At the r2SCAN+U+rVV10 level, (NH4)2VOF4 (Pna21) shows a hull distance of 8 meV/atom and a mass per unit volume of 2.36 g/cc.
According to r²SCAN, Cs2TiO3 (Cmcm) has a hull distance of 13 meV/atom, an E_coh of 5.03 eV atom⁻¹ and a mass per unit volume of 4.28 g/cc.
At the r2SCAN+rVV10 level, Ti3O5(OH)2 (C2/m) shows a hull distance of 89 meV/atom, an E_coh of 5.99 eV atom⁻¹ and a mass per unit volume of 3.12 g/cc.
At the r²SCAN level, CsF5Sn (P4/mmm) shows a hull distance of 9 meV/atom, an E_coh of 4.08 eV atom⁻¹, a mass per unit volume of 3.91 g/cc and a ΔHf (incl. SOC) of -2.884 eV atom⁻¹.
According to r2SCAN+rVV10, CuGaGeTe4 (I-4) has a hull distance of 0.0 meV/atom, an E_coh of 3.24 eV atom⁻¹, a mass per unit volume of 5.87 g/cc and a ΔHf (incl. SOC) of -0.203 eV atom⁻¹.
At the r2SCAN+rVV10 level, HgSb4Se7 (P-3m1) shows a hull distance of 29 meV/atom, an E_coh of 2.82 eV atom⁻¹, a mass per unit volume of 6.48 g/cc and a ΔHf (incl. SOC) of -0.246 eV atom⁻¹.
According to r2SCAN+U, BaCu3O12Ti4 (Im-3) has a hull distance of 74 meV/atom and a mass per unit volume of 5.61 g/cc.
According to r²SCAN, CuO8Se2Tl (R-3) has a hull distance of 50 meV/atom, an E_coh of 3.50 eV atom⁻¹, a mass per unit volume of 5.21 g/cc and a ΔHf (incl. SOC) of -0.666 eV atom⁻¹.
At the r2SCAN+rVV10 level, C15H18O4 (P2_1) shows a hull distance of 163 meV/atom, an E_coh of 4.84 eV atom⁻¹ and a mass per unit volume of 1.33 g/cc.
At the r²SCAN level, FeB2 (Pnma) shows a hull distance of 40 meV/atom, an E_coh of 5.82 eV atom⁻¹ and a mass per unit volume of 6.06 g/cc.
According to r2SCAN+rVV10, C5H8N2S (Cmcm) has a hull distance of 170 meV/atom, an E_coh of 4.46 eV atom⁻¹ and a mass per unit volume of 1.41 g/cc.
At the r²SCAN level, RbPdU2S4 (Cmcm) shows a hull distance of 12 meV/atom, an E_coh of 5.06 eV atom⁻¹, a mass per unit volume of 6.75 g/cc and a ΔHf (incl. SOC) of -1.597 eV atom⁻¹.
At the r2SCAN+rVV10 level, Ba2CaGa2As4 (C2/m) shows a hull distance of 6 meV/atom, an E_coh of 3.84 eV atom⁻¹ and a mass per unit volume of 5.22 g/cc.
At the r2SCAN+U level, LiMgMoCl6 (P-31c) shows a hull distance of 12 meV/atom and a mass per unit volume of 2.83 g/cc.
According to r2SCAN+rVV10, C12H16Te2 (P2_1) has a hull distance of 274 meV/atom, an E_coh of 4.39 eV atom⁻¹, a mass per unit volume of 2.23 g/cc and a ΔHf (incl. SOC) of 0.104 eV atom⁻¹.
At the r2SCAN+rVV10 level, Sr2TeS (R-3m) shows a hull distance of 42 meV/atom, an E_coh of 4.59 eV atom⁻¹, a mass per unit volume of 4.37 g/cc and a ΔHf (incl. SOC) of -2.218 eV atom⁻¹.
According to r2SCAN+rVV10, RbCdIrCl6 (P312) has a hull distance of 33 meV/atom, an E_coh of 3.28 eV atom⁻¹, a mass per unit volume of 3.84 g/cc and a ΔHf (incl. SOC) of -1.331 eV atom⁻¹.
At the r2SCAN+rVV10 level, KLiSb2Se4 (Cmcm) shows a hull distance of 34 meV/atom, an E_coh of 3.10 eV atom⁻¹, a mass per unit volume of 4.81 g/cc and a ΔHf (incl. SOC) of -0.725 eV atom⁻¹.
At the r²SCAN level, orthorhombic CuO6Ta2 (Pmmm) shows a hull distance of 6 meV/atom, an E_coh of 6.66 eV atom⁻¹, a mass per unit volume of 8.15 g/cc and a ΔHf (incl. SOC) of -2.565 eV atom⁻¹.
According to r2SCAN+U, FeMn2MoO6 (P1) has a hull distance of 68 meV/atom and a mass per unit volume of 5.38 g/cc.
At the r2SCAN+rVV10 level, CsPBr3 (P-1) shows a hull distance of 78 meV/atom, an E_coh of 2.74 eV atom⁻¹ and a mass per unit volume of 3.84 g/cc.
According to r2SCAN+rVV10, Cl8CuRbSb2 (P-1) has a hull distance of 42 meV/atom, an E_coh of 2.96 eV atom⁻¹, a mass per unit volume of 3.21 g/cc and a ΔHf (incl. SOC) of -1.197 eV atom⁻¹.
According to r²SCAN, AuF6Fr2K (Fm-3m) has a hull distance of 17 meV/atom, a mass per unit volume of 6.46 g/cc and a ΔHf (incl. SOC) of -2.292 eV atom⁻¹.
According to r²SCAN, AsO7Y3 (Cmcm) has a hull distance of 33 meV/atom, an E_coh of 6.35 eV atom⁻¹ and a mass per unit volume of 5.53 g/cc.